First-principles data

Q: What does r²SCAN give for NbNiSi (space group Cmcm) (remark: the magnetic order is undecided)?
A: The magnetic moment per formula unit is 0.00 μB.

Task: estimate the GGA-PBE result for FeO6Pb2Ta (space group P4/mmm) (remark: not the ground state).
Answer: magnetic moment per formula unit 3.84 μB

Task: estimate the r2SCAN+rVV10 result for half-Heusler BiLuNi.
Answer: magnetic moment per formula unit 0.00 μB

Q: What does r2SCANh give for Cs2MnTe2 (space group Ibam) (remark: other calculations of this phase find no net moment)?
A: The magnetic moment per formula unit is 5.0 μB.

Q: What does GGA-PBEsol give for CoNb3 (space group P4/mmm) (remark: another spin order may be lower)?
A: The magnetic moment per formula unit is 0.92 μB.

Q: What does r²SCAN give for C5MoTi4 (space group I4/m)?
A: The magnetic moment per formula unit is 0.00 μB.

Task: estimate the r²SCAN result for S7Y5 (space group C2/m).
Answer: magnetic moment per formula unit 0.00 μB

Q: What does r²SCAN give for Au6MnPd5 (space group Immm)?
A: The magnetic moment per formula unit is 0.00 μB.

Task: estimate the GGA-PBE result for rock-salt AsPa.
Answer: magnetic moment per formula unit 0.00 μB

Task: estimate the r2SCAN+U result for ZnMnF4 (space group Cc).
Answer: magnetic moment per formula unit 0.00 μB

Q: What does GGA-PBE give for NpRu2Si2 (space group I4/mmm)?
A: The magnetic moment per formula unit is 3.56 μB.

Q: What does revM11 give for Mg2Mn2S3Te (space group R3m) (remark: another spin order may be lower)?
A: The magnetic moment per formula unit is 10.0 μB.

Task: estimate the r²SCAN result for CoCr2Ge (space group F-43m).
Answer: magnetic moment per formula unit 7.0 μB

Task: estimate the r2SCAN+rVV10 result for CsCu2Te8Ti2 (space group Cm).
Answer: magnetic moment per formula unit 0.00 μB

Q: What does GGA-PBEsol give for LaVO3 (space group R-3c) (remark: other calculations of this phase find no net moment)?
A: The magnetic moment per formula unit is 2.0 μB.

Q: What does r2SCAN+rVV10 give for Au3Se2Tl (space group R-3m)?
A: The magnetic moment per formula unit is 0.00 μB.